Calculated properties

HSE06 predicts that C8H8CuN10O4 (P21/c) has a computed band gap of 3.50 eV.

optB86b-vdW gives FrBaF3 (R3c) a computed band gap of 5.41 eV.

r2SCAN+rVV10 gives Rb2HgPaCl6 (R3) a computed band gap of 1.35 eV.

r²SCAN predicts that Li3LaAs2 (P-3m1) has a computed band gap of 0.81 eV.

r²SCAN gives a (010) film of Hf2CuGe (about 8 Å thick (on the ordered crystal's own axes), with Zn for the outermost Cu) a computed band gap of 0.00 eV.

HSE06+D3(BJ) predicts that In3Al3S2Te4 (Cm) (at the lattice parameters of In3Ga3S2Te4) has a computed band gap of 1.86 eV.

HSE06 gives Mn(HF2)F3 (C2/c) a computed band gap of 3.15 eV.

AM05 gives ordered Ga0.5Al0.5N (Cm) ((100) in-plane biaxial strain of -0.75%) a computed band gap of 3.09 eV.

PBEsol predicts that MnCoNi2 (Pmmm) (-1.5% biaxial strain in the (001) plane) has a computed band gap of 0.00 eV.

HSE06 gives C13H9NO6 (P-1) a computed band gap of 2.99 eV.

HSE06 predicts that BaInPbH (P3m1) has a computed band gap of 0.20 eV.

WC predicts that Mo4WRu3 (I4/mmm) has a computed band gap of 0.00 eV.

r²SCAN predicts that Sc3InP (Pm-3m) has a computed band gap of 0.00 eV.

HSE06 gives Ni14In7WTe14 (P63/m) a computed band gap of 0.00 eV.

HSE06 gives RbGdTeS (R3m) a computed band gap of 2.03 eV.

HSE06 gives LiY3SiS7 (P63) a computed band gap of 3.25 eV.

DD-r2SCANH predicts that ordered In1.25Ga0.25Al0.5O3 (P1) ((100) in-plane biaxial strain of +3%) has a computed band gap of 4.21 eV.

EV93 predicts that HfNbSeTe3 (Pm) has a computed band gap of 0.00 eV.

HISS gives WPt3 (R-3m) a computed band gap of 0.00 eV.

evGW0@r2SCAN predicts that Na5CoSeO2 (P4/mmm) has a computed band gap of 1.16 eV.

N12-SX gives NbIrCuAl(110) (F-43m) (4.3-Å-thick slab) a computed band gap of 0.00 eV.

GW (G0W0 from r2SCAN) gives spinel ZnGa2O4 (Fd-3m) a computed band gap of 4.98 eV.

HSE06 gives ordered Ba1.5Sr0.5PaN3 (C2/m) a computed band gap of 0.90 eV.

r²SCAN predicts that ordered Hf0.75Ti0.25Zn2 (P3m1) has a computed band gap of 0.00 eV.